Computed values

r2SCAN run on Y3NbO7 [C2221] finished: volume of the conventional unit cell = 585.2 Å³, number of formula units Z = 4
PET-OMat-S (machine-learned potential) run on scheelite-type LuAsO₄ finished: unit-cell volume = 274.0 Å³, number of atoms in the cell = 24
PBEsol run on Au2 Mo1 Ta1 [Pmmm] finished: volume of the unit cell = 65.45 Å³, number of atoms in the cell = 4
PET-OMat-S (machine-learned potential) run on Ga1 In1 Te4 Zn1 [C2] finished: cell volume = 466.9 Å³, number of formula units Z = 2
r2SCAN+rVV10 run on Cd2 Mn1 Te3 [P3m1] finished: volume of the conventional unit cell = 200.2 Å³, number of atoms in the cell = 6, volume per atom = 33.37 Å³
r2SCAN run on Cu2 Lu1 O4 [I4₁/a] finished: volume of the conventional unit cell (28 atoms) = 294.3 Å³
vdW-DF2 run on Eu1 Mn2 Sb2 [P3m1] finished: unit cell volume (Z = 1) = 142.5 Å³
PBEsol run on ilmenite NiTiO3 [R-3] (remark: not the ground state) finished: unit cell volume (hexagonal axes) = 293.7 Å³, number of formula units Z = 6
PBEsol run on In3BAs3Bi [Amm2] finished: unit cell volume (16 atoms) = 373.7 Å³
AM05 run on rock-salt TiN [Fm-3m] finished: cell volume V (8 atoms) = 74.82 Å³
r2SCAN run on Ga1 Hf2 Sb3 [P4̄m2] finished: unit cell volume (6 atoms) = 132.7 Å³, volume per atom = 22.11 Å³
r2SCAN run on CaC₅H₂O₄N₂·H₂O [P2₁/c] finished: unit cell volume (68 atoms) = 664.4 Å³
rVV10 run on Cl8 Hg2 In2 Pd1 [C2/m] finished: unit cell volume = 696.4 Å³, number of atoms in the cell = 26
HSE06 run on Ba1 La4 O15 Ti4 [P3c1] finished: cell volume V = 604.3 Å³, number of formula units Z = 2
MACE-MPA-0 (machine-learned potential) run on Sr2HfSnO6 [I4/m] finished: unit cell volume = 275.4 Å³, number of atoms in the cell = 20
PBEsol run on Hf1 O6 Pb2 Ti1 [Pmm2] finished: cell volume = 133.8 Å³, number of atoms in the cell = 10, volume per atom = 13.38 Å³
r2SCAN run on ReGe2 [I4/mmm] finished: unit cell volume (Z = 2) = 88.98 Å³
r2SCAN+rVV10 run on Ca1 Mg1 P2 Sr1 [Cmc2₁] finished: unit cell volume (20 atoms) = 492.4 Å³
r2SCAN run on As1 Bi1 O6 Sc2 [R3m] finished: unit-cell volume (hexagonal axes) = 441.0 Å³, number of atoms in the cell = 30, volume per atom = 14.70 Å³
r2SCAN run on Au2 Nb5 [I4/mmm] finished: conventional cell volume (Z = 2) = 250.0 Å³
r2SCAN run on Gd1 In1 O2 [Pmmn] finished: cell volume = 151.4 Å³, number of formula units Z = 2
MACE-MPA-0 (machine-learned potential) run on Li1 Na1 Si2 [Imm2] (remark: doubtful: it relaxed to a cell whose proportions differ from the given one's by over 8%) finished: conventional cell volume (8 atoms) = 189.3 Å³, volume per atom = 23.66 Å³
HSE06 run on Hg1 Mg3 Se3 Te1 [R3m] finished: cell volume V (hexagonal axes) = 688.4 Å³, number of formula units Z = 3
MS-PBEl run on Ga4 Hf1 V2 [I4/mmm] finished: unit cell volume (14 atoms) = 212.6 Å³, volume per atom = 15.19 Å³
WC run on Ga2 La1 [P6/mmm] finished: cell volume V (3 atoms) = 69.50 Å³, volume per atom = 23.17 Å³
r2SCAN+rVV10 run on Ag1 Bi1 I6 Rb2 [P3̄] finished: unit-cell volume = 415.2 Å³, number of atoms in the cell = 10
r2SCAN run on Ag3PO4 [P-43n] finished: cell volume V = 218.1 Å³, number of atoms in the cell = 16, volume per atom = 13.63 Å³
PET-OMAD-S (machine-learned potential) run on cubic PdSe₂ finished: unit cell volume (Z = 4) = 232.7 Å³
WC run on Mg2SeTe [R3m] finished: cell volume V (hexagonal axes) = 363.0 Å³, number of atoms in the cell = 12
vdW-DF2 run on Ag1 Al1 O2 [R3m] finished: volume of the unit cell (hexagonal axes, 12 atoms) = 163.9 Å³
r2SCAN run on Ce1 Ge1 H2 Ru1 [Cmcm] finished: unit cell volume (Z = 4) = 257.6 Å³
PBEsol run on Ge1 Si3 Ti4 [Fmmm] finished: unit-cell volume = 463.3 Å³, number of formula units Z = 4